{"formula": "full-Heusler Ni2HfSn", "xc": "rVV10", "cell volume [Å³]": 251.8, "number of atoms in the cell": 16}
{"formula": "hP12-WB2", "sg": "P63/mmc", "xc": "HSEsol", "cell volume (12 atoms) [Å³]": 107.4}